{"formula": "Ni1 P2 S6 Sn1", "sg": "R3, no. 146", "xc": "r²SCAN+rVV10", "total magnetic moment per formula unit [μB]": 0.00}